First-principles data

Crystal & Symmetry & Case & Functional & Result \\
\hline
double perovskite LiPr$_2$OsO$_6$ & - & for T = 600 K & DFT (r2SCAN) & frequency ω at which the normalized cumulative κ$_L$ of 100 nm grains reaches 50% 56 cm^-1; frequency ω at which the normalized cumulative κ$_L$ of 100 nm grains reaches 90% 164 cm^-1 \\
monoclinic BaZr$_2$O$_5$ & #12 & for T = 300 K & DFT (r2SCAN) & frequency ω at which the normalized cumulative κ$_L$ of 100 nm grains reaches 50% 109 cm^-1; frequency ω at which the normalized cumulative κ$_L$ of 100 nm grains reaches 90% 457 cm^-1 \\
SrBiSbO6 & P-31c & at 600 K & DFT (r2SCAN) & frequency ω at which the normalized cumulative κ$_L$ of 100 nm grains reaches 50% 66 cm^-1; frequency ω at which the normalized cumulative κ$_L$ of 100 nm grains reaches 90% 189 cm^-1 \\
Na3LiP2O7 & C2221 & at 300 K & DFT (r2SCAN) & frequency ω at which the normalized cumulative κ$_L$ of 100 nm grains reaches 90% 475 cm^-1 \\
orthorhombic Bi$_{12}$FeO$_{20}$ & #23 & for T = 300 K & r2SCAN+U & frequency ω at which the normalized cumulative κ$_L$ of 100 nm grains reaches 50% 29 cm^-1; frequency ω at which the normalized cumulative κ$_L$ of 100 nm grains reaches 90% 295 cm^-1 \\
EuMoO4 & I41/a & at 300 K & DFT (r2SCAN) & frequency ω at which the normalized cumulative κ$_L$ of 100 nm grains reaches 50% 66 cm^-1; frequency ω at which the normalized cumulative κ$_L$ of 100 nm grains reaches 90% 266 cm^-1 \\
monoclinic CoSF & #10 & for T = 600 K & DFT (r2SCAN) & frequency ω at which the normalized cumulative κ$_L$ of 100 nm grains reaches 50% 106 cm^-1; frequency ω at which the normalized cumulative κ$_L$ of 100 nm grains reaches 90% 223 cm^-1 \\
monoclinic SrLaMnTaO$_6$ & #7 & for T = 300 K & r2SCAN+U & frequency ω at which the normalized cumulative κ$_L$ of 100 nm grains reaches 50% 61 cm^-1; frequency ω at which the normalized cumulative κ$_L$ of 100 nm grains reaches 90% 208 cm^-1 \\
trigonal Mg$_2$Ga$_2$Se$_4$S & #164 & for T = 600 K & r2SCAN+rVV10 & frequency ω at which the normalized cumulative κ$_L$ of 100 nm grains reaches 50% 62 cm^-1; frequency ω at which the normalized cumulative κ$_L$ of 100 nm grains reaches 90% 115 cm^-1 \\
orthorhombic BaS$_3$ & #18 & for T = 300 K & r2SCAN+rVV10 & frequency ω at which the normalized cumulative κ$_L$ of 100 nm grains reaches 50% 43 cm^-1; frequency ω at which the normalized cumulative κ$_L$ of 100 nm grains reaches 90% 122 cm^-1 \\
rhombohedral SrNi(SeO$_4$)$_2$ & #148 & for T = 300 K & r2SCAN+U & frequency ω at which the normalized cumulative κ$_L$ of 100 nm grains reaches 50% 65 cm^-1; frequency ω at which the normalized cumulative κ$_L$ of 100 nm grains reaches 90% 221 cm^-1 \\
kieserite-type MgSeO$_4$·H$_2$O & - & for T = 300 K & DFT (r2SCAN) & frequency ω at which the normalized cumulative κ$_L$ of 100 nm grains reaches 50% 75 cm^-1 \\